First-principles data

Cs3TcN3 [C2/m] by r2SCAN+rVV10 -> unit-cell volume 681.0 Å³, number of formula units Z 4
Na-Sr-Hg-Bi compound NaSrHgBi [F-43m, no. 216] by vdW-DF2 -> unit cell volume 538.0 Å³, number of atoms in the cell 16
H₁₂B₃P₂N [Amm2, no. 38] by r2SCAN+rVV10 -> volume of the unit cell 318.6 Å³, number of atoms in the cell 36, volume per atom 8.850 Å³
Ru₂LaSi₂B [P4/mmm, no. 123] by optB88-vdW -> unit cell volume (Z = 1) 96.05 Å³
AuTeI [P2₁/c, no. 14] by revPBE+D3 -> conventional cell volume (Z = 4) 359.4 Å³
TiSnGe₂Te₂ [P4mm, no. 99] by DFT-PBEsol -> volume of the conventional unit cell (Z = 1) 131.2 Å³
Ru-Rh-Pt compound RuRh₂Pt [I-4m2, no. 119] by DFT-r2SCAN -> unit cell volume (Z = 2) 112.2 Å³
fergusonite NbYO₄ by CHGNet 0.3.0 (machine-learned potential) -> unit cell volume (24 atoms) 306.8 Å³
Hg₃Cs₂Ge₂S₈ [P-1, no. 2] by DFT-r2SCAN -> volume of the unit cell (Z = 1) 438.7 Å³
HfGeTe₄ [Cmc2₁, no. 36] by DFT-PBE -> unit cell volume (24 atoms) 755.6 Å³, volume per atom 31.48 Å³
ZrGa3 [I4/mmm] by DFT-r2SCAN -> conventional cell volume (8 atoms) 137.3 Å³
MoW2Ru3Ni6 [C2/m] by DFT-HSE06 -> unit cell volume (Z = 2) 295.7 Å³